DFT results

## zinc tetrafluoroberyllate (ZnBeF<sub>4</sub>) (space group I-4)
r2SCAN+rVV10 results
crystallographic density D<sub>x</sub>: 2.94 g/cm³
cohesive energy per atom: 4.47 eV/atom

## NbMo3 (space group Cmmm)
PET-OMAD-S (machine-learned potential) results
isotropic shear modulus μ (Hill approximation): 79.95 GPa
Hill-averaged Young's modulus: 215.0 GPa
Poisson's ratio (Hill): 0.345
v<sub>L</sub> (polycrystal): 5.808 km s⁻¹
S-wave velocity of the polycrystalline material: 2.828 km s⁻¹
Debye temperature Θ<sub>D</sub> from the average sound velocity: 376.9 K

## sodium perrhenate (NaReO<sub>4</sub>) (space group I-4)
hybrid DFT (HSE06) results
calculated direct gap E<sub>g</sub>^dir: 6.13 eV

## Ag4TeSeS6 (space group #8)
DFT (PBEsol) results
magnetization M: 0.0 μB/atom

## Ca2H2Te (space group I4/mmm)
r2SCAN+rVV10 results
magnetization M: 0.0 μB/atom

## GaTaOs<sub>2</sub> (space group Fm-3m)
DFT (r2SCAN) results
magnetization M: 0.0 μB/atom

## TiHf<sub>2</sub>CN<sub>2</sub> (space group P-3m1)
PET-OMat-S (machine-learned potential) results
lowest optical phonon frequency at Γ (imaginary shown as negative): 112.6 cm-1

## LiBi2 (space group I4/mmm)
DFT (r2SCAN) results
calculated E<sub>g</sub>: 0.0 eV

## KNa2CuO2 (space group I4mm), at 4 GPa
DFT (PBEsol) results
remark: without LO-TO splitting
highest Γ-point phonon frequency: 661 cm-1

## potassium germanium bromide (KGeBr<sub>3</sub>) (space group Cc)
r2SCAN+rVV10 results
magnetization M: 0.0 μB/atom

## hexagonal perovskite cesium magnesium chloride
DFT (PBE) results
crystallographic density D<sub>x</sub>: 2.90 g/cm³
decomposition energy (negative if stable): -30 meV per atom
cohesive energy per atom: 3.31 eV/atom
lab value: density 3.07 g/cm³ (hexagonal, CsNiCl3 type, single crystal, directly measured density)

## γ′-Co<sub>3</sub>Nb
DFT (r2SCAN) results
calculated E<sub>g</sub>: 0.0 eV

## BaSrCl4 (space group P4/mmm), (101) surface, 12.3 Å film
DFT (r2SCAN) results
VBM depth below vacuum: 7.4 eV

## TlAgZrTe3 (space group Cmc21)
DFT (r2SCAN) results
remark: without LO-TO splitting
highest Γ-point phonon frequency: 193 cm-1

## beryllium metaphosphate (BeP<sub>2</sub>O<sub>6</sub>) (space group C222<sub>1</sub>)
r2SCAN+rVV10 results
total (electronic + ionic) dielectric constant: 4

## rhenium ditelluride (ReTe<sub>2</sub>), nanosheet
DFT (PBEsol) results
⟨d<sub>NN</sub>⟩: 2.687 Å
thickness t measured between outermost atomic centres: 3.307 Å
a: 3.667 Å
mean Re-site bond distance (CN = 6): 2.687 Å

## MgLi<sub>2</sub>O<sub>2</sub> (space group P-3m1)
DFT (r2SCAN) results
total (electronic + ionic) dielectric constant: 9

## MnMg<sub>2</sub>Ge<sub>2</sub> (space group Cmcm)
DFT (r2SCAN) results
formation energy per atom: -0.2 eV/atom

## VSeO<sub>4</sub> (space group P2<sub>1</sub>/c), no spin
PBE0 results
calculated E<sub>g</sub>: 2.6 eV

## AlIn<sub>2</sub>N<sub>3</sub> (space group P-3m1)
PET-OMAD-S (machine-learned potential) results
elastic stiffness constant C<sub>44</sub>: 108.9 GPa
Poisson's ratio (Hill): 0.246
v<sub>L</sub> (polycrystal): 6.781 km s⁻¹
S-wave velocity of the polycrystalline material: 3.934 km s⁻¹
Debye temperature Θ<sub>D</sub> from the average sound velocity: 582.2 K

## CuLuS<sub>2</sub> (space group Pnma)
hybrid DFT (HSE06) results
calculated direct gap E<sub>g</sub>^dir: 2.78 eV

## ditantalum silicide (Ta<sub>2</sub>Si) (space group I4/mcm), at 8 GPa
DFT (PBEsol) results
density of states within about 0.2 eV of the Fermi energy: 0.534 states/eV per atom
Drude plasma energy ħω_p averaged over directions: 3.455 eV
ab-plane unscreened plasma frequency: 3.153 eV
Drude plasma frequency for light polarized along c: 3.991 eV
⟨ρλ⟩ (orientational average): 17.77 10⁻¹⁶ Ω m²
product of resistivity and electron mean free path in the ab plane: 19.40 10⁻¹⁶ Ω m²

## Ga<sub>3</sub>RhNi<sub>3</sub>Ge (space group R3)
DFT (PBEsol) results
crystallographic density D<sub>x</sub>: 9.18 g/cm³
density of states at the Fermi level: 0.26 per eV per atom

## TiHfCF<sub>2</sub> (space group P3m1)
r2SCAN+rVV10 results
V/N: 12 Å³/atom